First-principles data

| Formula | Symmetry | Method | Lowest optical phonon frequency at Γ (imaginary shown as negative) [1/cm] |
|---|---|---|---|
| hexagonal Ta$_{2}$CSb | P6$_{3}$/mmc | r2SCAN | 64.28 |